Computed values

Task: estimate the r2SCAN result for rock-salt SrS in Fm-3m.
Answer: unit-cell volume (8 atoms) 220.6 Å³

Q: What does r2SCAN give for tetragonal La₃Pd₇Ga₂ in I4/mmm?
A: The unit cell volume is 485.8 Å³ and the number of formula units Z is 2.

Q: What does PBEsol give for rhombohedral LiLuSiCO₆ in R3?
A: The unit cell volume (hexagonal axes, 30 atoms) is 341.8 Å³.

Task: estimate the r2SCAN result for orthorhombic ZrPd₂Ag in Pmmn.
Answer: volume of the unit cell 134.1 Å³ and number of formula units Z 2

Task: estimate the r2SCAN result for tetragonal CaGd₂InS in P4/mmm (remark: not the ground state).
Answer: unit cell volume 145.0 Å³ and number of atoms in the cell 5

Q: What does PBEsol give for monoclinic CoNiAlSi₂ in P2₁/m?
A: The unit-cell volume (10 atoms) is 122.7 Å³.

Task: estimate the HSE06 result for Heusler Co₂MnSi.
Answer: cell volume 175.7 Å³ and number of atoms in the cell 16

Q: What does r²SCAN+SOC give for MgYRh2Ga2 in P-3m1?
A: The conventional cell volume (6 atoms) is 105.4 Å³ and the volume per atom is 17.57 Å³.

Task: estimate the PBEsol result for tetragonal BaAuAgGe₂ in I-4m2.
Answer: volume of the conventional unit cell 220.9 Å³ and number of formula units Z 2

Q: What does PBEsol give for monoclinic NbPt₂Te₆ in C2/m?
A: The cell volume is 459.4 Å³ and the number of formula units Z is 2.

Q: What does HSE06 give for Ca2BiMnO6 in Cmc21?
A: The cell volume V is 588.0 Å³ and the number of atoms in the cell is 40.

Q: What does PBEsol give for tetragonal Ba₂CuN₂ in I4/mmm?
A: The volume of the unit cell is 205.9 Å³ and the number of atoms in the cell is 10.